Simulation summary

trigonal AcMnTeO6 in P-31c, trigonal | GGA-PBEsol (remark: another spin order may be lower) | net moment 3.98 μB/formula unit
triclinic SrAs2S4 in P1, triclinic | r²SCAN+rVV10 | net moment 0.00 μB/formula unit
ScMn4Ga8 in I4/mmm | r²SCAN (remark: the magnetic order is undecided) | net moment 10.09 μB/formula unit
tetragonal Fe2WCSn in P4/mmm, tetragonal | LDA (remark: another spin order may be lower) | net moment 2.58 μB/formula unit
monoclinic CeIrH4 in C2/c, monoclinic | r²SCAN | net moment 0.00 μB/formula unit
monoclinic VFeB8 in P2/m, monoclinic | GGA-PBE | net moment 0.26 μB/formula unit
SrPt3Si in P4mm | r²SCAN | net moment 0.00 μB/formula unit
rhombohedral Th2Zn17 in R-3m, rhombohedral | r²SCAN | net moment 0.00 μB/formula unit
tetragonal KFe2P2 in I4/mmm, tetragonal | r²SCAN | net moment 0.00 μB/formula unit
K2PtI6 in P4/mnc | r²SCAN | net moment 0.00 μB/formula unit
cubic Cr3Al in Fm-3m, cubic | r²SCAN | net moment 3.0 μB/formula unit
PbTa2O6 in R-3m | r²SCANh | net moment 0.00 μB/formula unit
monoclinic LiFe(CO3)(SO4) in P21, monoclinic | r²SCAN+U | net moment 0.00 μB/formula unit
VRhIr2 in Ama2 | r²SCAN | net moment 0.00 μB/formula unit
monoclinic Ag2ZrTe3 in C2/m, monoclinic | r²SCAN+rVV10 | net moment 0.00 μB/formula unit
orthorhombic BaCaCr4O8 in Cmc21, orthorhombic | PBE+U | net moment 0.00 μB/formula unit
tetragonal SrCaAgF5 in P4/mmm, tetragonal | r²SCAN | net moment 0.00 μB/formula unit
rhombohedral ZnCrF6 in R-3, rhombohedral | GGA-PBEsol | net moment 2.0 μB/formula unit
tetragonal NdYIn2Al4 in P4/mmm, tetragonal | r²SCAN (remark: another spin order may be lower) | net moment 3.23 μB/formula unit
tetragonal MgScTi4Co6 in I4/mmm, tetragonal | r²SCAN (remark: another spin order may be lower) | net moment 3.11 μB/formula unit
Li2MnF6 in P-3m1 | rSCAN | net moment 3.00 μB/formula unit
orthorhombic MnFeBeB in Pmn21, orthorhombic | r²SCAN | net moment 4.1 μB/formula unit
orthorhombic Cs2CuInBi2 in Ibam, orthorhombic | GGA-PBEsol | net moment 0.00 μB/formula unit
tetragonal MgCoGa in I4mm, tetragonal | rMGGAC (remark: other calculations of this phase find no net moment) | net moment 0.99 μB/formula unit